{"compound": "C9H3F5O2", "space_group": "P-1, No. 2", "method": "r²SCAN+rVV10", "elastic stiffness constant C24 [GPa]": -7.3, "elastic stiffness constant C25 [GPa]": 4.2, "elastic stiffness constant C26 [GPa]": 5.0, "elastic stiffness constant C34 [GPa]": -2.1, "elastic stiffness constant C35 [GPa]": 2.1, "elastic stiffness constant C36 [GPa]": -5.1}
{"compound": "SrNi12B6", "space_group": "R-3m, No. 166", "method": "DFT-r2SCAN", "remark": "without LO-TO splitting", "highest-frequency Γ mode without LO–TO splitting [1/cm]": 620}
{"compound": "Na5AlO4", "space_group": "Pbca", "method": "DFT-HSE06", "calculated minimum direct band gap [eV]": 4.17, "calculated Eg^SOC [eV]": 4.17}
{"compound": "TaFe4Hg", "space_group": "F-43m", "method": "DFT-HSE06", "D(E) averaged from about 0.2 eV below to about 0.2 eV above EF [states/eV per atom]": 0.456, "spin polarisation of the electronic states near the Fermi level [%]": -16.49, "single-crystal elastic constant C11 [GPa]": 78.88, "single-crystal elastic constant C12 [GPa]": 180.0, "single-crystal elastic constant C44 [GPa]": 93.02, "largest atomic spin magnetic moment [μ_B]": 3.110}
{"compound": "CaMgAg2Au4", "space_group": "R-3m, No. 166", "method": "DFT-r2SCAN", "Mg–Au nearest-neighbor distance [Å]": 2.71, "Ag–Au nearest-neighbor distance [Å]": 2.83, "Ca–Au nearest-neighbor distance [Å]": 2.98}
{"compound": "Au2Ga2Se3Te", "space_group": "R3m, No. 160", "method": "r²SCAN+D3(BJ)", "average volume per atom [A^3/atom]": 26.7}
{"compound": "TaNb2B4", "space_group": "Immm, No. 71", "method": "DFT-r2SCAN", "ħω_p [eV]": 5.78, "root-mean-square Fermi velocity [×10⁵ m/s]": 7.07, "bulk resistivity × electron mean free path [×10⁻¹⁶ Ω m²]": 10.9, "min. plasma freq. [eV]": 5.38, "ħω_p (max) [eV]": 6.34, "figure of merit ρλ along the optimal transport axis [×10⁻¹⁶ Ω m²]": 9.05}
{"compound": "Pd(PO4)(OH)", "space_group": "P-1, No. 2", "method": "r²SCAN shifted to the HSE06 gap", "RI at 589 nm (vibration direction 15° from b)": 2.51, "refractive index at 589 nm for light polarized at 16° to a": 2.57, "n at 589 nm along the indicatrix axis 17° from the crystallographic c axis": 2.66}
{"compound": "Bi6ZnO7(PO4)2", "space_group": "C2, No. 5", "system": "N atom occupying an O lattice site, 4c site (0.18, 0.69, 0.85)", "method": "r²SCAN with HSE06 band edges", "number of unpaired spins in charge state +1": 0.00, "number of unpaired spins in charge state 0": 1, "number of unpaired spins in charge state -1": 0.00}
{"compound": "Ga8Al3", "space_group": "C2/m", "method": "DFT-r2SCAN", "reflectivity for light of wavelength 450 nm [%]": 95, "reflectivity for light of wavelength 550 nm [%]": 94, "reflectivity for light of wavelength 633 nm [%]": 94, "reflectivity for light of wavelength 650 nm [%]": 94}
{"compound": "Ag2In2Te3S", "space_group": "C2, No. 5", "system": "electrons", "method": "HSE06+SOC", "maximum PF/τ at 300 K [×10¹⁰ W/(m K² s)]": 1.2, "maximum PF/τ at 600 K [×10¹⁰ W/(m K² s)]": 3.4, "maximum PF/τ at 900 K [×10¹⁰ W/(m K² s)]": 6.1}
{"compound": "Ag2CuPO4", "space_group": "P-1", "method": "r²SCAN+rVV10", "formation energy [eV/atom]": -1.30}
{"compound": "alpha-Cu3V2O8", "method": "r²SCAN+U", "r2SCAN+U BTE phonon MFP at 50% thermal conductivity accumulation at 300 K [nm]": 6.7, "Γ_4ph/Γ_total of heat-carrying phonons at 300 K (r2SCAN+U, BTE) [%]": 22.7}
{"compound": "Ag2PdP2O7", "space_group": "C2/c, No. 15", "system": "(110)-oriented surface, terminated by O (out of 3 O) over O, AgP, O, 2 O (out of 3 O) and P, from the bulk band edges", "method": "DFT-HSE06", "surface ionization energy [eV]": 8.34}
{"compound": "UPu6O12", "space_group": "R-3, No. 148", "method": "DFT-r2SCAN", "calculated insulating-spin bandgap [eV]": 4.45}
{"compound": "Zn2(SeO3)F2", "space_group": "Pnma, No. 62", "system": "at T = 600 K", "method": "DFT-r2SCAN", "lattice contribution to the thermal conductivity [W/mK]": 1.9, "lattice thermal conductivity κ_pure of isotopically pure material [W/mK]": 1.9, "κ_lat (grain size 100 nm) [W/mK]": 1.7, "phonon thermal diffusivity [mm²/s]": 0.60, "volumetric specific heat at constant volume [MJ/(m³ K)]": 3.24, "anharmonic phonon line width in % of frequency (heat-capacity-weighted average)": 6.9}